[r2SCAN with spin–orbit coupling] ZnAl2Se2S2 (C2), holes: thermopower at 600 K for a doping level of 1e+18 cm⁻³ = 720 μV K⁻¹, thermopower at 600 K for a doping level of 1e+19 cm⁻³ = 522 μV K⁻¹, thermopower at 600 K for a doping level of 1e+20 cm⁻³ = 325 μV K⁻¹, thermopower at 600 K for a doping level of 1e+21 cm⁻³ = 134 μV K⁻¹
[HSE06 with spin–orbit coupling] Sn2Sb2Te4S (P-3m1), electrons: thermopower at 600 K for a doping level of 1e+18 cm⁻³ = -99 μV K⁻¹, thermopower at 600 K for a doping level of 1e+19 cm⁻³ = -214 μV K⁻¹, thermopower at 600 K for a doping level of 1e+20 cm⁻³ = -156 μV K⁻¹
[HSE06 with spin–orbit coupling] zirconium silicon telluride (ZrSiTe) (P4/nmm), holes in the valence band: thermopower at 600 K for a doping level of 1e+18 cm⁻³ = -9 μV K⁻¹, thermopower at 600 K for a doping level of 1e+19 cm⁻³ = -9 μV K⁻¹, thermopower at 600 K for a doping level of 1e+20 cm⁻³ = -10 μV K⁻¹
[HSE06 with spin–orbit coupling] SrCaSn2O6 (Pmn21), electrons: thermopower at 600 K for a doping level of 1e+18 cm⁻³ = -455 μV K⁻¹, thermopower at 600 K for a doping level of 1e+19 cm⁻³ = -261 μV K⁻¹, thermopower at 600 K for a doping level of 1e+20 cm⁻³ = -98 μV K⁻¹
[HSE06 with spin–orbit coupling] barium scandium oxide (Ba3Sc4O9) (R-3), holes in the valence band: thermopower at 600 K for a doping level of 1e+18 cm⁻³ = 728 μV K⁻¹, thermopower at 600 K for a doping level of 1e+19 cm⁻³ = 530 μV K⁻¹, thermopower at 600 K for a doping level of 1e+20 cm⁻³ = 339 μV K⁻¹, thermopower at 600 K for a doping level of 1e+21 cm⁻³ = 179 μV K⁻¹
[r2SCAN with spin–orbit coupling] Ge2SeS (Pmc21), electrons: thermopower at 600 K for a doping level of 1e+18 cm⁻³ = -645 μV K⁻¹, thermopower at 600 K for a doping level of 1e+19 cm⁻³ = -448 μV K⁻¹, thermopower at 600 K for a doping level of 1e+20 cm⁻³ = -258 μV K⁻¹, thermopower at 600 K for a doping level of 1e+21 cm⁻³ = -95 μV K⁻¹
[HSE06 with spin–orbit coupling] magnesium mercury tin arsenide (MgHgSn2As4) (I-4), holes in the valence band: thermopower at 600 K for a doping level of 1e+18 cm⁻³ = 463 μV K⁻¹, thermopower at 600 K for a doping level of 1e+19 cm⁻³ = 367 μV K⁻¹, thermopower at 600 K for a doping level of 1e+20 cm⁻³ = 190 μV K⁻¹, thermopower at 600 K for a doping level of 1e+21 cm⁻³ = 80 μV K⁻¹
[r2SCAN with spin–orbit coupling] AgCuS (Pnma), holes (remark: The undoped crystal's own electrons and holes change the coefficient by 10 μV/K or more up to 10¹⁸ per cm³ at 600 K and up to 10¹⁹ at 900 K, and the second set's often at heavier doping and lower temperature too. Those values, of which some even have their sign reversed, hang on the gap, and on giving electrons and holes the same relaxation time. r2SCAN usually makes a gap too narrow): thermopower at 600 K for a doping level of 1e+18 cm⁻³ = 560 μV K⁻¹, thermopower at 600 K for a doping level of 1e+19 cm⁻³ = 441 μV K⁻¹, thermopower at 600 K for a doping level of 1e+20 cm⁻³ = 256 μV K⁻¹, thermopower at 600 K for a doping level of 1e+21 cm⁻³ = 116 μV K⁻¹
[HSE06 with spin–orbit coupling] Li2O (Fm-3m), holes: thermopower at 600 K for a doping level of 1e+18 cm⁻³ = 818 μV K⁻¹, thermopower at 600 K for a doping level of 1e+19 cm⁻³ = 620 μV K⁻¹, thermopower at 600 K for a doping level of 1e+20 cm⁻³ = 422 μV K⁻¹, thermopower at 600 K for a doping level of 1e+21 cm⁻³ = 230 μV K⁻¹
[HSE06 with spin–orbit coupling] C16H24AgKN4O12 (I4/m), electron carriers (remark: The electrons are so heavy that they may hop rather than move in bands, which the calculation assumes): thermopower at 600 K for a doping level of 1e+18 cm⁻³ = -709 μV K⁻¹, thermopower at 600 K for a doping level of 1e+19 cm⁻³ = -511 μV K⁻¹, thermopower at 600 K for a doping level of 1e+20 cm⁻³ = -310 μV K⁻¹
[r2SCAN with spin–orbit coupling] Sr2Ca(BO3)2 (C2/m), electrons: thermopower at 600 K for a doping level of 1e+18 cm⁻³ = -523 μV K⁻¹, thermopower at 600 K for a doping level of 1e+19 cm⁻³ = -327 μV K⁻¹, thermopower at 600 K for a doping level of 1e+20 cm⁻³ = -147 μV K⁻¹, thermopower at 600 K for a doping level of 1e+21 cm⁻³ = -41 μV K⁻¹
[r2SCAN with spin–orbit coupling] LaAlO3 (I4/mcm), holes: thermopower at 600 K for a doping level of 1e+18 cm⁻³ = 832 μV K⁻¹, thermopower at 600 K for a doping level of 1e+19 cm⁻³ = 634 μV K⁻¹, thermopower at 600 K for a doping level of 1e+20 cm⁻³ = 436 μV K⁻¹, thermopower at 600 K for a doping level of 1e+21 cm⁻³ = 246 μV K⁻¹
[HSE06 with spin–orbit coupling] ruthenium zirconium silicide (Ru2ZrSi) (Fm-3m), holes in the valence band: thermopower at 600 K for a doping level of 1e+18 cm⁻³ = 452 μV K⁻¹, thermopower at 600 K for a doping level of 1e+19 cm⁻³ = 261 μV K⁻¹, thermopower at 600 K for a doping level of 1e+20 cm⁻³ = 111 μV K⁻¹
[HSE06 with spin–orbit coupling] CsBi2Br7 (P-1), electrons: thermopower at 600 K for a doping level of 1e+18 cm⁻³ = -709 μV K⁻¹, thermopower at 600 K for a doping level of 1e+19 cm⁻³ = -510 μV K⁻¹, thermopower at 600 K for a doping level of 1e+20 cm⁻³ = -310 μV K⁻¹, thermopower at 600 K for a doping level of 1e+21 cm⁻³ = -93 μV K⁻¹
[HSE06 with spin–orbit coupling] CaSb2O4 (C2/m), electron carriers: thermopower at 600 K for a doping level of 1e+18 cm⁻³ = -661 μV K⁻¹, thermopower at 600 K for a doping level of 1e+19 cm⁻³ = -463 μV K⁻¹, thermopower at 600 K for a doping level of 1e+20 cm⁻³ = -267 μV K⁻¹, thermopower at 600 K for a doping level of 1e+21 cm⁻³ = -107 μV K⁻¹
[r2SCAN with spin–orbit coupling] Sc4O4Se3 (Amm2), holes (remark: The undoped crystal's own electrons and holes change the coefficient by 10 μV/K or more up to 10¹⁸ per cm³ at 900 K, and the second set's often at heavier doping and lower temperature too. Those values hang on the gap, and on giving electrons and holes the same relaxation time. r2SCAN usually makes a gap too narrow. HSE06 gives these bands a gap of 1.39 eV): thermopower at 600 K for a doping level of 1e+18 cm⁻³ = 638 μV K⁻¹, thermopower at 600 K for a doping level of 1e+19 cm⁻³ = 441 μV K⁻¹, thermopower at 600 K for a doping level of 1e+20 cm⁻³ = 250 μV K⁻¹, thermopower at 600 K for a doping level of 1e+21 cm⁻³ = 78 μV K⁻¹